Simulation summary

[RPBE] L10 PtZn(101) slab: Ead of H using RPBE = -0.28 eV, Ead of S using RPBE = -0.90 eV, RPBE adsorption energy of H relative to that of S = 0.62 eV